| Crystal | Space group | Method | Result |
|---|---|---|---|
| K2O6PdPu | I4/mmm, #139 | r²SCAN | net magnetization 0.077 T; electron spin polarisation at ε_F -98 % |
| F7Sr2V | P2_1/c, #14 | r2SCAN+U | net magnetization 0.18 T |
| CoNi2Pt | Cm | r²SCAN | net magnetization 0.91 T; electron spin polarisation at ε_F -69 % |
| Cl6In2NpRb | R3, #146 | r2SCAN+rVV10 | net magnetization 0.14 T |
| Cs3F7Pu | Cm, #8 | r²SCAN | net magnetization 0.17 T |
| C2CdCsO6 | C2/c, #15 | r²SCAN | net magnetization 0.076 T; electron spin polarisation at ε_F -100 % |
| Cs3YNp2Se6 | C2/m | r2SCAN+rVV10 | net magnetization 0.23 T |
| NTe2O7 | Pnma | r2SCAN+rVV10 | net magnetization 0.081 T; electron spin polarisation at ε_F -88 % |
| Cs2NpO6Sr | Fm-3m, #225 | r²SCAN | net magnetization 0.063 T; electron spin polarisation at ε_F -100 % |
| Ni9Sc2Ti | P4/mmm, #123 | r²SCAN | net magnetization 0.092 T; electron spin polarisation at ε_F -82 % |
| Co5CuS8 | F-43m, #216 | r²SCAN | net magnetization 0.11 T; electron spin polarisation at ε_F 93 % |
| AgCo3F12Tl2 | R-3m, #166 | r2SCAN+U | net magnetization 0.18 T |